First-principles data

crystal; space group; functional; density of states at the Fermi level [per eV per atom]
CaCuAl3; No. 62; r²SCAN; 0.27
La3Co2Si3; P21/m; r²SCAN; 0.46
Zr2TiIr3; No. 71; r²SCAN; 0.31
BaPt2In; No. 166; r²SCAN; 0.37
SmCuSn; No. 186; r²SCAN; 0.13
YPdP; No. 194; r²SCAN; 0.27
Mg2Ag3Ga4; No. 12; r²SCAN; 0.27
V8W; No. 139; r²SCAN; 1.31
AgV2S4; No. 12; r²SCAN; 0.37
Ba3Pd2Sb3; No. 63; r²SCAN+rVV10; 0.42
AuSbS; No. 198; r²SCAN; 0.62
LaPdIn4; No. 63; r²SCAN; 0.32